First-principles data

According to r²SCAN, Sc on Hf's site next to Ta on Hf's site in HfZrO4 (Pc) (an ordered alloy) (remark: some electrons of Sc_Hf–Ta_Hf(-4) may be the host's own; some electrons of Ta_Hf(-3) may be the host's own) has a binding energy E$_{b}$ (isolated defects minus complex) for Sc$_\text{Hf}^{-1}$ + Ta$_\text{Hf}^{-3}$ → (Sc$_\text{Hf}$–Ta$_\text{Hf}$)$^{-4}$ of -0.24 eV.

At the TM level, CoFePt$_{2}$ (I-4m2, no. 119) (remark: not the ground state) shows an atomic volume of 13.3 Å³/atom.

At the PET-OMat-S+D3(BJ) (machine-learned potential) level, P2S2Se (R-3m) shows a C$_{11}$ of 20.72 GPa, a C$_{12}$ of 97.18 GPa, a C$_{13}$ of 18.88 GPa, a C$_{33}$ of 36.44 GPa and a C$_{44}$ of 10.49 GPa.

At the r2SCAN+rVV10 level, CsGdCl$_{4}$ (P-1, no. 2) shows an AFM ordering temperature (T$_{N}$) of 0.53 K, a T$_{MF}$ of 2.3 K, an asymptotic Curie temperature of -0.42 K, a bandwidth of spin-wave excitations of 0.21 meV, a maximum magnon velocity v$_{max}$ of 0.065 km s⁻¹ and a velocity of the slowest spin waves of 0.01 km s⁻¹.